DFT results

According to r2SCAN+rVV10, Cs2Sn5Br12 (space group Cmmm) has a unit cell volume of 1392 Å³ and a number of formula units Z of 2.